With DFT-PBEsol, we obtain for Fe6InGe (P4/mmm) a conventional cell volume (8 atoms) of 98.86 Å³ and a volume per atom of 12.36 Å³.

With r2SCAN+D3(BJ)-ATM, we obtain for orthorhombic V5Cu (No. 65) a conventional cell volume of 154.3 Å³ and a number of formula units Z of 2.

With DFT-r2SCAN, we obtain for orthorhombic CaMgRh (No. 62) a conventional cell volume of 251.9 Å³, a number of atoms in the cell of 12 and a volume per atom of 20.99 Å³.

Calculations on tetragonal MoRu (No. 123) with DFT-PBE yield a conventional cell volume (2 atoms) of 29.61 Å³.

With DFT-r2SCAN, we obtain for tetragonal LuMn2Sn2 (No. 139) (remark: not the ground state) a conventional cell volume (10 atoms) of 219.3 Å³.

With HSE12, we obtain for orthorhombic Sr4AuHg3 (No. 25) a conventional cell volume (Z = 1) of 268.1 Å³.

With SevenNet-l3i5 (machine-learned potential), we obtain for orthorhombic La4NbSe2S (No. 69) a conventional cell volume (64 atoms) of 1768 Å³ and a volume per atom of 27.62 Å³.

Calculations on Fe2CrMn (Immm) with PET-OMat-S (machine-learned potential) yield a conventional cell volume (Z = 2) of 90.13 Å³ and a volume per atom of 11.27 Å³.

With PET-OMat-S+D3(BJ) (machine-learned potential), we obtain for trigonal HgAlSBr (No. 156) a conventional cell volume of 108.5 Å³ and a number of atoms in the cell of 4.

With DFT-r2SCAN, we obtain for hexagonal HfNiGa (No. 189) a conventional cell volume (9 atoms) of 136.4 Å³.

Calculations on monoclinic Pm2Br5 (No. 11) with r2SCAN+rVV10 yield a conventional cell volume of 422.7 Å³, a number of formula units Z of 2 and a volume per atom of 30.19 Å³.

Calculations on orthorhombic Be3ZnO4 (No. 38) with DFT-PBEsol yield a conventional cell volume of 134.3 Å³ and a number of formula units Z of 2.

With RPBE, we obtain for Fe (Fm-3m) (remark: doubtful) a conventional cell volume (4 atoms) of 42.38 Å³ and a volume per atom of 10.60 Å³.

With DFT-HSE06, we obtain for monoclinic SrCa5Se6 (No. 12) a conventional cell volume of 647.9 Å³ and a number of formula units Z of 2.

With DFT-HSE06, we obtain for anglesite (PbSO4) (Pnma) a conventional cell volume of 332.2 Å³ and a number of atoms in the cell of 24.

Calculations on SrAgSbTe3 (P21/m) with r2SCAN+rVV10 yield a conventional cell volume (Z = 2) of 377.0 Å³ and a volume per atom of 31.42 Å³.

Calculations on CrAu4Mg3 (I4/mmm) with DFT-PBEsol (remark: not the ground state) yield a conventional cell volume of 269.9 Å³ and a number of atoms in the cell of 16.

With DFT-r2SCAN, we obtain for Na3WO4Br (P63mc) a conventional cell volume (Z = 2) of 370.1 Å³.

Calculations on MnP-type platinum silicide with DFT-PBE yield a conventional cell volume of 123.0 Å³ and a number of atoms in the cell of 8.

With DFT-r2SCAN, we obtain for Cs2RbTlF4 (P2/m) a conventional cell volume of 195.4 Å³ and a number of formula units Z of 1.

Calculations on triclinic Li6V2O7 (No. 2) with r2SCAN+U yield a conventional cell volume of 133.7 Å³ and a number of formula units Z of 1.

With BEEF-vdW, we obtain for TiNbGa2As2 (P4mm) a conventional cell volume of 104.0 Å³, a number of atoms in the cell of 6 and a volume per atom of 17.33 Å³.

Calculations on orthorhombic Ca2Mg3InZn4 (No. 21) with DFT-PBEsol yield a conventional cell volume of 434.9 Å³ and a number of atoms in the cell of 20.

With DFT-HSE06, we obtain for Bi2InO4F (C2/m) a conventional cell volume of 226.2 Å³ and a number of formula units Z of 2.